DFT results

According to DFT-r2SCAN, V$_2$Cu$_3$Sb$_4$ in P6$_3$/mmc has a vib. entropy (50 K) of 45.0 J/(mol K), a vib. entropy (100 K) of 131.4 J/(mol K), a vib. entropy (200 K) of 257.4 J/(mol K), a vib. entropy (298 K) of 341.1 J/(mol K), a vib. entropy (600 K) of 493.2 J/(mol K) and a vib. entropy (1000 K) of 607.5 J/(mol K).
According to DFT-r2SCAN, TiNb in Pmma has a ΔE$_{hull}$ of 53 meV per atom, a cohesive energy of the solid of 5.51 eV/atom, a density of states at the Fermi level of 1.42 per eV per atom, a γ$_{band}$ of 6.68 mJ/(mol K²) and a mass per unit volume of 6.60 g/cm³. Experimentally, Ti0.5Nb0.5 (alloy, Im-3m) has a Sommerfeld coefficient of 10.66 mJ/(mol K²) (low-temperature specific heat).